Calculated properties

stannite CuInS4Zn2, Cu on the Zn site, at the chemical potential limit most favorable to the defect by r2SCAN with HSE06 band edges -> formation energy with Fermi level at valence band top (charge 0) 0.21 eV, formation energy with Fermi level at valence band top (charge -1) 1.11 eV